According to r²SCAN+U, monoclinic CrB2F8 [C2/c, no. 15] (remark: without LO-TO splitting) has a top optical phonon of 1222 cm-1.
According to r²SCAN+rVV10, Ag3SiTe4 [I-42m] has a states at the Fermi level of 0.74 per eV per atom.
According to r²SCAN+rVV10, monoclinic TaS3 [P21/m, no. 11] has a layer electron affinity of 5.66 eV, a layer thickness between outermost nuclei of 6.55 Å, a layer spacing in the crystal of 7.76 Å and a shortest contact between layers of 3.38 Å.
According to r2SCAN, tetragonal MgGeP2 [P-4m2, no. 115] has a largest longitudinal e of 0.10 C/m², a largest longitudinal d of 1.1 pC/N, a largest shear d of 1.9 pC/N, a size of hydrostatic d of 0.0 pC/N, a largest longitudinal g of 10.9 mV m/N and a largest thickness coupling k2 of 0.1 %.
According to r2SCAN, trigonal Ga2Pt2YBa [P-3m1, no. 164] has a mean Bader charge (Ba) of 1.29 e, a mean Bader charge (Y) of 1.77 e, a mean Bader charge (Pt) of -1.58 e and a mean Bader charge (Ga) of 0.05 e.
At the DD-RSH-CAM level, a Sb substitutional on Ge in monoclinic Cd2Ge2As3P [C2, no. 5] shows a transition level above valence band (+1/0) of 0.88 eV and a transition level below conduction band (+1/0) of 0.00 eV.
According to r2SCAN, cubic Al4Pd4Ca3 [I-43m, no. 217] has a mean Bader charge (Ca) of 1.41 e, a mean Bader charge (Pd) of -2.50 e and a mean Bader charge (Al) of 1.45 e.
According to r²SCAN+U, AgPu(SO4)2 [C2/m] has a net moment of 0.42 μB/atom.
At the r2SCAN level, VNi2Pt2 [C2/c] shows a nearest neighbours (V–Ni) of 2.49 Å and a nearest neighbours (Ni–Pt) of 2.55 Å.
At the r²SCAN+U level, monoclinic MoAsO4 [Cc, no. 9] (remark: the magnetic order is undecided) shows a largest atomic moment of 0.52 μB, a magnetisation of 0.15 T and a lead of parallel spins over the best other order of 0.0 meV per magnetic atom.
According to PET-OMAD-S (machine-learned potential), tetragonal Pd2ZrSi2 [I4/mmm, no. 139] (remark: without LO-TO splitting) has a top optical phonon of 548 cm-1.
According to r²SCAN+rVV10, trigonal WVSe2Te2 [P3m1, no. 156] has a density of states within about 0.2 eV of the Fermi level of 0.147 states/eV per atom, a spin polarisation near the Fermi level of 23.64 % and a largest spin moment on one atom of 1.121 μB.